DFT results

compound	space group	theory	result
Co<sub>4</sub>Ga<sub>3</sub>Ge	Im-3m, No. 229	DFT-r2SCAN	current spin polarization (I<sub>maj</sub> − I<sub>min</sub>)/(I<sub>maj</sub> + I<sub>min</sub>) 0.00 %; minimum directional plasma frequency 4.49 eV; intraband plasma frequency maximised over crystal directions 4.49 eV; resistivity–mean free path product 15.3 10⁻¹⁶ Ω m²; best-axis resistivity scaling figure of merit ρ<sub>0</sub> × λ 15.3 10⁻¹⁶ Ω m²; resistivity × electron MFP, worst axis 15.3 10⁻¹⁶ Ω m²
Cs<sub>6</sub>PdH<sub>2</sub>	P-3m1, No. 164	r²SCAN+rVV10	current spin polarization (I<sub>maj</sub> − I<sub>min</sub>)/(I<sub>maj</sub> + I<sub>min</sub>) 4 %; square root of the Fermi-surface average of v_F² 4.01 10⁵ m/s; minimum directional plasma frequency 0.83 eV; resistivity–mean free path product 53.9 10⁻¹⁶ Ω m²; best-axis resistivity scaling figure of merit ρ<sub>0</sub> × λ 38.4 10⁻¹⁶ Ω m²; resistivity × electron MFP, worst axis 277.4 10⁻¹⁶ Ω m²
Ta<sub>2</sub>Rh<sub>5</sub>Ge	P4/mmm, No. 123	DFT-r2SCAN	current spin polarization (I<sub>maj</sub> − I<sub>min</sub>)/(I<sub>maj</sub> + I<sub>min</sub>) 0.00 %; minimum directional plasma frequency 3.82 eV; intraband plasma frequency maximised over crystal directions 5.48 eV; resistivity–mean free path product 11.8 10⁻¹⁶ Ω m²; best-axis resistivity scaling figure of merit ρ<sub>0</sub> × λ 8.3 10⁻¹⁶ Ω m²; resistivity × electron MFP, worst axis 15.0 10⁻¹⁶ Ω m²
LiZr<sub>3</sub>Te<sub>6</sub>	P-3m1, No. 164	r²SCAN+rVV10	current spin polarization (I<sub>maj</sub> − I<sub>min</sub>)/(I<sub>maj</sub> + I<sub>min</sub>) 0.00 %; square root of the Fermi-surface average of v_F² 4.48 10⁵ m/s; minimum directional plasma frequency 0.71 eV; resistivity–mean free path product 36.4 10⁻¹⁶ Ω m²; best-axis resistivity scaling figure of merit ρ<sub>0</sub> × λ 24.9 10⁻¹⁶ Ω m²; resistivity × electron MFP, worst axis 442.9 10⁻¹⁶ Ω m²
Ag<sub>2</sub>Au<sub>3</sub>In	R32, No. 155	DFT-r2SCAN	current spin polarization (I<sub>maj</sub> − I<sub>min</sub>)/(I<sub>maj</sub> + I<sub>min</sub>) 0.00 %; minimum directional plasma frequency 7.06 eV; intraband plasma frequency maximised over crystal directions 8.17 eV; resistivity–mean free path product 10.9 10⁻¹⁶ Ω m²; best-axis resistivity scaling figure of merit ρ<sub>0</sub> × λ 9.7 10⁻¹⁶ Ω m²; resistivity × electron MFP, worst axis 11.5 10⁻¹⁶ Ω m²